We ran DFT-r2SCAN on monoclinic Sr$_{2}$BiCmO$_{6}$ (space group P2$_{1}$/c, no. 14) and found that its Sr-site V$_{zz}$ is -5.35 ×10²¹ V/m², its η$_{Q}$(Sr) is 0.19, its magnitude of the Sr quadrupole coupling constant is 39.5 MHz, its highest Sr NQR frequency is 6.56 MHz, its Bi-site V$_{zz}$ is 3.95 ×10²¹ V/m² and its η$_{Q}$(Bi) is 0.76.

We ran DFT-r2SCAN on tetragonal Y$_{2}$NiAuC (space group P4/mmm, no. 123) and found that its Y-site V$_{zz}$ is -14.8 ×10²¹ V/m², its η$_{Q}$(Y) is 0.03, its Ni-site V$_{zz}$ is -5.46 ×10²¹ V/m², its η$_{Q}$(Ni) is 0.00, its magnitude of the Ni quadrupole coupling constant is 21.4 MHz and its highest Ni NQR frequency is 10.7 MHz.

When LiTb2FeO6 (space group R-3) is calculated with r²SCAN+U, the Li-site V$_{zz}$ is 0.086 ×10²¹ V/m², the η$_{Q}$(Li) is 0.00, the magnitude of the Li quadrupole coupling constant is 0.083 MHz, the highest Li NQR frequency is 0.041 MHz, the Fe-site V$_{zz}$ is 0.60 ×10²¹ V/m² and the η$_{Q}$(Fe) is 0.13.

We ran r²SCAN+rVV10 on orthorhombic CoSbSe$_{3}$ (space group Pnma, no. 62) and found that its Co-site V$_{zz}$ is -2.18 ×10²¹ V/m², its η$_{Q}$(Co) is 0.26, its magnitude of the Co quadrupole coupling constant is 22.1 MHz, its highest Co NQR frequency is 4.71 MHz, its Sb-site V$_{zz}$ is -19.1 ×10²¹ V/m² and its η$_{Q}$(Sb) is 0.22.

When HfRhCu (space group Cmcm) is calculated with DFT-r2SCAN, the Hf-site V$_{zz}$ is 12.3 ×10²¹ V/m², the η$_{Q}$(Hf) is 0.16, the magnitude of the Hf quadrupole coupling constant is 1004 MHz, the highest Hf NQR frequency is 215 MHz, the Rh-site V$_{zz}$ is -5.07 ×10²¹ V/m² and the η$_{Q}$(Rh) is 0.22.

When monoclinic Zr$_{2}$(PO$_{4}$)$_{2}$(SO$_{4}$) (space group Cc, no. 9) is calculated with DFT-r2SCAN, the S-site V$_{zz}$ is -0.97 ×10²¹ V/m², the η$_{Q}$(S) is 0.66, the magnitude of the S quadrupole coupling constant is 1.63 MHz and the highest S NQR frequency is 0.871 MHz.

When tetragonal Hf$_{2}$Mo (space group I4/mmm, no. 139) is calculated with DFT-r2SCAN, the Mo-site V$_{zz}$ is 4.83 ×10²¹ V/m², the η$_{Q}$(Mo) is 0.00, the magnitude of the Mo quadrupole coupling constant is 2.57 MHz and the highest Mo NQR frequency is 0.771 MHz.

When monoclinic Rb$_{2}$TmYTe$_{4}$ (space group P2/m, no. 10) is calculated with r²SCAN+rVV10, the Y-site V$_{zz}$ is 0.30 ×10²¹ V/m² and the η$_{Q}$(Y) is 0.80.

We ran DFT-r2SCAN on Ba2Au5In3 (space group Ibam) and found that its Ba-site V$_{zz}$ is 1.40 ×10²¹ V/m², its η$_{Q}$(Ba) is 0.06, its magnitude of the Ba quadrupole coupling constant is 7.99 MHz and its highest Ba NQR frequency is 4.00 MHz.

We ran DFT-r2SCAN on Sc2ZrNi4Si4 (space group Immm) and found that its Sc-site V$_{zz}$ is -1.24 ×10²¹ V/m², its η$_{Q}$(Sc) is 0.98, its magnitude of the Sc quadrupole coupling constant is 6.59 MHz, its highest Sc NQR frequency is 1.27 MHz, its Zr-site V$_{zz}$ is 1.30 ×10²¹ V/m² and its η$_{Q}$(Zr) is 0.27.

We ran DFT-r2SCAN on cubic SrMgRh$_{4}$ (space group F-43m, no. 216) and found that its Sr-site V$_{zz}$ is 0.00 ×10²¹ V/m², its Mg-site V$_{zz}$ is 0.00 ×10²¹ V/m², its Rh-site V$_{zz}$ is 0.74 ×10²¹ V/m² and its η$_{Q}$(Rh) is 0.00.

We ran DFT-r2SCAN on tetragonal Rb$_{4}$NaCu$_{3}$F$_{12}$ (space group I4/mmm, no. 139) and found that its Rb-site V$_{zz}$ is 1.32 ×10²¹ V/m², its η$_{Q}$(Rb) is 0.64, its magnitude of the Rb quadrupole coupling constant is 4.27 MHz, its highest Rb NQR frequency is 2.27 MHz, its Na-site V$_{zz}$ is -0.72 ×10²¹ V/m² and its η$_{Q}$(Na) is 0.00.

When Cs3Ba2UTe6 (space group C2/m) is calculated with r²SCAN+rVV10, the Ba-site V$_{zz}$ is 3.65 ×10²¹ V/m², the η$_{Q}$(Ba) is 0.28, the magnitude of the Ba quadrupole coupling constant is 20.8 MHz and the highest Ba NQR frequency is 10.6 MHz.

We ran r²SCAN+rVV10 on monoclinic Sr$_{3}$RhSb$_{3}$ (space group C2/m, no. 12) and found that its Rh-site V$_{zz}$ is 3.03 ×10²¹ V/m² and its η$_{Q}$(Rh) is 0.62.

We ran DFT-r2SCAN on tetragonal LaNiPdSnSb (space group P4/nmm, no. 129) and found that its La-site V$_{zz}$ is 2.50 ×10²¹ V/m², its η$_{Q}$(La) is 0.00, its magnitude of the La quadrupole coupling constant is 12.4 MHz, its highest La NQR frequency is 2.67 MHz, its Ni-site V$_{zz}$ is -1.05 ×10²¹ V/m² and its η$_{Q}$(Ni) is 0.00.

We ran r²SCAN+rVV10 on orthorhombic C$_{12}$H$_{9}$InO$_{6}$ (space group Pmc2$_{1}$, no. 26) and found that its In-site V$_{zz}$ is -7.83 ×10²¹ V/m², its η$_{Q}$(In) is 0.14, its magnitude of the In quadrupole coupling constant is 146 MHz and its highest In NQR frequency is 24.3 MHz.